Calculations on GePdS2Se (C2/m) (biaxially strained by +0.75% in the (010) plane) with r²SCAN+rVV10 yield a longest Se bond length in the first coordination shell of 2.441 Å and an ε_zz (z normal to the (010) plane) of -0.164 %.
With HSE06+D3, we obtain for Mo2WSe6 (Cm) (at 1.5 GPa) a longest Se bond length in the first coordination shell of 2.505 Å and a ΔV/V_0 of -3.863 %.